Simulation summary

Compound; Space group; Method; Phonon frequency ω of the mode with the highest Raman intensity [cm^-1]; Integrated intensity of the strongest Raman line as a percentage of the total; Raman scattering efficiency of the most intense mode [×10⁻⁹ per cm per sr]; Raman scattering efficiency dS/dΩ summed over all modes [×10⁻⁹ per cm per sr]; Average electronic dielectric constant
WN2; P6422; r2SCAN meta-GGA; 249; 64; 5900; 9200; 9.00
CaHfV2O8; I-4m2; r2SCAN meta-GGA; 925; 30; 430; 1400; 4.31
melilite-type Ba2ZnGe2OS6; -; r2SCAN meta-GGA; 382; 37; 520; 1400; 4.42
alpha-hafnium oxide phosphate; -; r2SCAN meta-GGA; 1031; 11; 35; 300; 3.12
t-sodium thiophosphate; -; r2SCAN meta-GGA; 412; 49; 480; 970; 3.86
Ag6TaVS8; P-4m2; r²SCAN+rVV10 and r²SCAN; 361; 22; 820; 3700; 4.99
Sr2Mg(BO3)2; C2/m; r2SCAN meta-GGA; 951; 27; 21; 79; 3.02
YInSeS; P-6m2; r²SCAN+rVV10 and r²SCAN; 200; 80; 2100; 2600; 8.17
RhPS; P2_13; r2SCAN meta-GGA; 437; 52; 6700; 13000; 15.65
BaSrTeSe; R3m; r²SCAN+rVV10 and r²SCAN; 144; 47; 52; 110; 5.15
Ca4Nb2O9; P2_1/c; r2SCAN meta-GGA; 95; 15; 170; 1100; 4.22
BaAl4Sb2O12; I4/m; r2SCAN meta-GGA; 763; 26; 67; 260; 3.33
FeAsP; Pmn21; r2SCAN meta-GGA; 307; 37; 4000; 11000; 20.31
La2Se2S; Cmc2_1; r²SCAN+rVV10 and r²SCAN; 79; 16; 290; 1900; 7.23
KCu2VS4; Ama2; r2SCAN meta-GGA; 400; 34; 2200; 6400; 5.59